Simulation summary

Crystal, Space group, Case, Functional, Remark, Result
trigonal ThOsI, P-3m1, -, r²SCAN+rVV10, -, formation energy -0.80 eV/atom
tetragonal ordered Hf0.25Zr0.75N, P4/mmm, -, GGA-PBE, -, formation energy -1.76 eV/atom
Cr3O4(OH)2, C2/m, "double counting: following, kelvin: 600", "PBEsol+DMFT at 600 K, paramagnetic", -, "paramagnetic DMFT band gap 0.0 eV; maximum persistent local moment μ_loc (one Cartesian component, paramagnetic DMFT) 2.9 μ_B; largest DMFT instantaneous on-site magnetic moment (z component) 3.03 μ_B"
orthorhombic Mg3Co5B2, Pbam, non-spin-polarized, r2SCAN meta-GGA, -, formation energy -0.01 eV/atom
BiSbTe3, R3m, "sheet, 2 layers", PBE+D3(BJ), -, cleavage energy 0.47 J/m²
tetragonal ordered Sr0.5Ca0.5TiO3, I-42m, "(100) facet, 10.9 Å thick film", MACE-MPA-0 (machine-learned potential), -, surface energy σ 0.84 J/m²
Na3TbTl4, R32, -, r2SCAN meta-GGA, 4f levels left out, calculated band gap 0.00 eV
DyPtAuIn, P4/nmm, -, GGA-PBE, -, bulk modulus K 104 GPa